Simulation summary

Crystal & Space group & Method & Result \\
\hline
Hf$_4$VSn$_3$ & I4/mcm & r2SCAN & shortest Sn–Sn distance 2.76 Å; shortest V–V distance 2.76 Å; V–Sn nearest-neighbor distance 2.81 Å; Hf–Sn nearest-neighbor distance 2.92 Å \\
ZrGeF6 & P2/c & r2SCAN+rVV10 & Ge–F nearest-neighbor distance 1.91 Å; Zr–F nearest-neighbor distance 2.02 Å \\
KMnBr$_2$Cl & P4/mmm & r2SCAN+U+rVV10 & Mn–Cl nearest-neighbor distance 2.47 Å; Mn–Br nearest-neighbor distance 2.67 Å; K–Br nearest-neighbor distance 3.64 Å \\
LiAlB$_2$O$_5$ & C2/c & r2SCAN & B–O nearest-neighbor distance 1.35 Å; Al–O nearest-neighbor distance 1.73 Å; Li–O nearest-neighbor distance 1.97 Å \\
CaRhPdP2 & I-4m2 & r2SCAN & shortest P–P distance 2.17 Å; Pd–P nearest-neighbor distance 2.44 Å; Rh–P nearest-neighbor distance 2.44 Å; Ca–P nearest-neighbor distance 3.07 Å \\
La$_4$CoSb$_2$ & I4/mmm & r2SCAN+rVV10 & La–Co nearest-neighbor distance 2.47 Å; La–Sb nearest-neighbor distance 3.29 Å \\
Rb2HCl & R-3m & r2SCAN+rVV10 & Rb–H nearest-neighbor distance 3.04 Å; Rb–Cl nearest-neighbor distance 3.24 Å \\
KMnP$_3$O$_9$ & R3 & r2SCAN+U & P–O nearest-neighbor distance 1.49 Å; Mn–O nearest-neighbor distance 2.16 Å; K–O nearest-neighbor distance 2.80 Å \\
Rb$_3$SrZn$_2$F$_9$ & P$\bar{3}$m1 & r2SCAN & Zn–F nearest-neighbor distance 2.01 Å; Sr–F nearest-neighbor distance 2.35 Å; Rb–F nearest-neighbor distance 2.94 Å \\
ZrTiSnC & P6$_3$mc & r2SCAN & Ti–C nearest-neighbor distance 2.16 Å; Zr–C nearest-neighbor distance 2.30 Å; Ti–Sn nearest-neighbor distance 2.97 Å \\
SrPdPuSe$_3$ & Cmcm & r2SCAN & Pd–Se nearest-neighbor distance 2.54 Å; Pu–Se nearest-neighbor distance 2.87 Å; Sr–Se nearest-neighbor distance 3.10 Å \\
ordered Mg$_{1.5}$Zn$_{0.5}$Pd$_3$ & P2$_1$/m & r2SCAN & Pd–Zn nearest-neighbor distance 2.54 Å; Mg–Pd nearest-neighbor distance 2.59 Å; shortest Pd–Pd distance 2.72 Å \\